| Formula | Space group | System | Theory | Remark | Result |
|---|---|---|---|---|---|
| In6PtSr | P4/mmm | - | r²SCAN | - | formation energy -0.48 eV/atom |
| KTlW2O8 | C2/c | - | r²SCAN | - | field gradient Vzz (W) 20.1 ×10²¹ V/m²; field gradient's asymmetry (W) 0.76 |
| 2H-AlCuO2 | P63/mmc | - | PBEsol | - | formation energy -2.16 eV/atom |
| Rb2Hg3S4 | Ibam | S on Hg's site | HSE06 | further charges may be stable; From another starting structure this defect rearranged the whole cell, so a lower form exists, its energies are upper limits, and its levels may be wrong | transition level above valence band (+2/+1) 0.83 eV; transition level below conduction band (+2/+1) 1.89 eV; transition level above valence band (+1/0) 1.02 eV; transition level below conduction band (+1/0) 1.71 eV |
| AgK2Np2Se6 | P-1 | - | r2SCAN+rVV10 | - | sizes of spin moments (with spin-orbit coupling, Np) 2.79 μB |
| film of Pt(001) on ScPO4(100) | - | - | r2SCAN+rVV10 with HSE06 band edges | - | electron barrier 2.94 eV |
| PtCOCl2 | P42/m | - | r2SCAN+rVV10 | - | electron density of states mass 5.1 m_e; effective density of conduction states at 300 K 2.9e+20 per cm³; distance to the next conduction band 0.00 eV; hole mass 3.2 m_e; hole density of states mass 5.4 m_e; effective density of valence states at 300 K 3.2e+20 per cm³ |
| CoFeNi6 | Fm-3m | - | HISS | - | density of states within about 0.4 eV of the Fermi level 0.364 states/eV per atom; spin polarisation near the Fermi level -44.70 %; largest spin moment on one atom 3.386 μB |